First-principles data

Vacancy-mediated Fe diffusion on the In sublattice in bixbyite In2O3 (Ia-3) (q = -3, unpaired electrons: 5) was studied in r²SCAN, where its migration barrier in all three dimensions equals 1.87 eV and its highest solute-jump saddle-point energy Esp equals 1.78 eV.

Within CCSD(T) embedded in RPA+, Ag interstitial migration in diamond-cubic C (q = +1) (remark: r2SCAN's value in the smaller cell, where this and the later corrections are taken, differs from the larger cell's by 0.36 eV; HSE06's own value at that k-point differs by 0.35 eV from that with the cell's usual sampling, so the defect's levels disperse or its state differs) is found to have a migration energy for three-dimensional diffusion of 3.59 eV.

O vacancy (V_O) diffusion in hexagonal La2O3 (q = +2) was studied in RPA+ on r2SCAN's orbitals (remark: not checked against measurements), where its hopping barrier ΔEm for the second-shortest site-to-site jump (3.14 Å) equals 0.57 eV.

Within RPA+ on HSE06's orbitals, Y vacancy (V_Y) diffusion in orthorhombic YF3 (q = -3) (remark: not checked against measurements) is found to have a single-hop diffusion barrier at the shortest hop distance of 3.59 Å of 2.88 eV.

Within HSE06 on a learned potential's paths, Ba vacancy (V_Ba) diffusion in Ba2Ta6O15(TeO3)2 (C2/m) (ion charge: 2, path: the easiest) is found to have a migration barrier Em of 2.69 eV.

O vacancy (V_O) diffusion in ordered Hf0.25Zr0.75O2 (I-42m) (ion charge: -2, path: the easiest) was studied in r2SCAN on a learned potential's paths, where its migration barrier Em equals 0.52 eV.

Within CCSD(T) embedded in RPA+, vacancy-mediated N diffusion on the O sublattice in zircon-type ZrSiO4 (q = +1) (remark: In r2SCAN a form with the empty site further from the guest, or the host further rearranged, lies up to 0.5 eV below the lowest compact form; The r2SCAN search in 96 sites also met a path whose top is at only about 1.8 eV; this method missed its lab check) is found to have an Em along [1 0 0] of 2.22 eV.

Ag interstitial migration in Ag2GeS3 (Cmc2_1) (ion charge: 1, path: the easiest) was studied in HSE06 on a learned potential's paths, where its migration barrier Em equals 0.03 eV.

Within r²SCAN, Sn interstitial migration in monoclinic ZrO2 (q = 0) (remark: this method missed its lab check) is found to have an Em along [1 0 1] of 2.17 eV.

Within r²SCAN, Au interstitial migration in ZnO (q = +1) is found to have a migration barrier in all three dimensions of 1.05 eV.

Vacancy-mediated Cl diffusion on the O sublattice in anatase TiO2 (q = +3) was studied in HSE06 (remark: The r2SCAN search in 96 sites also met a path whose top is at only about 1.5 eV; this method missed its lab check), where its migration energy for three-dimensional diffusion equals 1.86 eV.

Within RPA+ on HSE06's orbitals, In interstitial migration in Si (q = +1) is found to have a migration energy for three-dimensional diffusion of 1.24 eV.